{"compound": "B27-titanium monoboride", "method": "HSE06", "net moment [μB/formula unit]": 0.00}
{"compound": "CaGa2O6V", "space_group": "C2/c", "method": "r2SCAN+U", "net moment [μB/formula unit]": 0.00}
{"compound": "CMg", "space_group": "Pma2", "method": "r2SCAN+rVV10", "net moment [μB/formula unit]": 0.00}
{"compound": "BeMo2O4", "space_group": "Fd-3m", "method": "r2SCAN", "net moment [μB/formula unit]": 0.00}